DFT results

crystal & space group & functional & formation energy [eV/atom] \\
\hline
PbAl$_{2}$SnO$_{6}$ & Amm2 & PBEsol & -2.10 \\